At the hybrid DFT (HSE06) level, Na2BaSrB2O6 in Cm shows a cell volume of 311.8 Å³, a number of formula units Z of 2 and a volume per atom of 12.99 Å³. At the PET-MAD-S 1.6 (machine-learned potential) level, Y8Zn2In in C2/m shows a cell volume of 613.9 Å³ and a number of atoms in the cell of 22. At the SevenNet-0 (machine-learned potential) level, delafossite LuAgO2 shows a cell volume (hexagonal axes) of 189.8 Å³ and a number of atoms in the cell of 12. According to DFT-LDA, Cs2SiCl6 in Fm-3m has a cell volume (Z = 4) of 947.1 Å³. At the DFT (r2SCAN) level, Hf3ZrN2 in Pm shows a cell volume of 93.12 Å³ and a number of formula units Z of 1. According to HSE06+D3(BJ), WSeTe in Pm has a cell volume of 128.3 Å³ and a number of formula units Z of 2. At the PET-OMat-S (machine-learned potential) level, diamond-cubic Ge in Fd-3m shows a cell volume (8 atoms) of 191.9 Å³ and a volume per atom of 23.99 Å³. According to DFT (r2SCAN), Zn4Si2O7(OH)2 in Cm has a cell volume of 450.2 Å³ and a number of atoms in the cell of 34. According to HSE12s, TaPd6Zn in P4/mmm has a cell volume of 119.0 Å³, a number of atoms in the cell of 8 and a volume per atom of 14.88 Å³. According to DFT (PBEsol), WMo in Cmmm has a cell volume (4 atoms) of 62.06 Å³. At the hybrid DFT (HSE06) level, TlHS in P21/m shows a cell volume (Z = 2) of 141.3 Å³. At the DFT (r2SCAN) level, LaV47N24 in Cm shows a cell volume of 1521 Å³, a number of atoms in the cell of 144 and a volume per atom of 10.56 Å³.